Computed values

Bi3SbSe6 (R-3m, no. 166) by PBE+D3(BJ) => unit-cell volume (hexagonal axes) 1662 Å³, number of formula units Z 6
Fe8Mo4Y (I4/mmm, no. 139) by DFT (r2SCAN) => unit-cell volume (26 atoms) 368.9 Å³
ordered Hg0.5Mg0.5Se (P3m1, no. 156) by DFT (PBE) => unit-cell volume (4 atoms) 115.3 Å³
rock-salt SrTe (Fm-3m) by DFT (PBE) => unit-cell volume (8 atoms) 302.5 Å³
K4H4TeS3 (P1) by DFT (PBEsol) => unit-cell volume 268.5 Å³, number of atoms in the cell 12
PdTe2 (P-3m1, no. 164) by DFT-LDA => unit-cell volume 70.28 Å³, number of atoms in the cell 3, volume per atom 23.43 Å³
C3HfSi2 (P3m1, no. 156) by MACE-MPA-0 (machine-learned potential) => unit-cell volume 75.18 Å³, number of formula units Z 1
PtAu3 (R-3m) by DFT (PBEsol) => unit-cell volume (hexagonal axes, 12 atoms) 197.0 Å³
AgAl4CuIr2 (P4mm, no. 99) by r²SCAN+D3(BJ) => unit-cell volume 110.2 Å³, number of formula units Z 1
Hg2S3Te2Zn3 (Cm, no. 8) by DFT (PBEsol) => unit-cell volume 498.7 Å³, number of formula units Z 2
Li3ZrNbTe2O12 (P1) by r²SCANh => unit-cell volume (Z = 1) 207.7 Å³
PrZn5 (P6/mmm, no. 191) by MACE-MPA-0 (machine-learned potential) => unit-cell volume 107.2 Å³, number of formula units Z 1
AuMg2Zn (P21/m, no. 11) by DFT (r2SCAN) => unit-cell volume (Z = 2) 144.2 Å³
RbKAuBi (Ama2) by hybrid DFT (HSE06) => unit-cell volume 613.6 Å³, number of formula units Z 4
Nb2VW (P4/mmm, no. 123) by vdW-DF3-opt1 => unit-cell volume 64.15 Å³, number of formula units Z 1
Al5Lu4Sc (P4/mmm, no. 123) by PET-OMat-S (machine-learned potential) => unit-cell volume (Z = 1) 212.9 Å³, volume per atom 21.29 Å³
S3SbSc (Pnma, no. 62) by DFT (r2SCAN) => unit-cell volume 473.4 Å³, number of atoms in the cell 20, volume per atom 23.67 Å³
Sc6CuTeSe (P-62m) by DFT (PBEsol) => unit-cell volume (Z = 2) 362.9 Å³, volume per atom 20.16 Å³
CoSnO3 (R-3) by DFT (r2SCAN) => unit-cell volume (hexagonal axes) 341.3 Å³, number of formula units Z 6
BePb2SnTe4 (P2/m, no. 10) by DFT (r2SCAN) => unit-cell volume 242.8 Å³, number of formula units Z 1, volume per atom 30.35 Å³
Ag3Se4V (P-43m, no. 215) by hybrid DFT (HSE06) (remark: doubtful: two programs disagree under PBEsol) => unit-cell volume 243.7 Å³, number of atoms in the cell 8
CRuTc2 (P-3m1, no. 164) by DFT (r2SCAN) => unit-cell volume 94.96 Å³, number of formula units Z 2
CaNi3Zn2 (P6/mmm) by DFT (r2SCAN) => unit-cell volume 263.0 Å³, number of atoms in the cell 18
TiTa3N4 (P-6m2) by DFT (r2SCAN) => unit-cell volume 84.24 Å³, number of atoms in the cell 8
Cu2Li4NbS8V (P-4m2, no. 115) by hybrid DFT (HSE06) => unit-cell volume (Z = 1) 397.0 Å³
MgP2Pb (I-42d, no. 122) by PET-OMAD-S (machine-learned potential) => unit-cell volume (16 atoms) 419.8 Å³, volume per atom 26.24 Å³
CaLaFeVO6 (Pc) by DFT (r2SCAN) => unit-cell volume (Z = 2) 229.0 Å³, volume per atom 11.45 Å³
AsKLi2 (Pmmn, no. 59) by PET-OMAD-S+D3(BJ) (machine-learned potential) => unit-cell volume 167.6 Å³, number of atoms in the cell 8
Ag16Ge7MnO24 (P1, no. 1) by hybrid DFT (HSE06) => unit-cell volume 705.1 Å³, number of formula units Z 1
H6RbRuY (F-43m, no. 216) by DFT (PBEsol) => unit-cell volume (36 atoms) 404.6 Å³
Ga5Al3Se8 (P3m1) by DFT-LDA => unit-cell volume 378.0 Å³, number of formula units Z 1, volume per atom 23.63 Å³
RhZn8 (I4/mmm, no. 139) by DFT (r2SCAN) => unit-cell volume (18 atoms) 247.5 Å³, volume per atom 13.75 Å³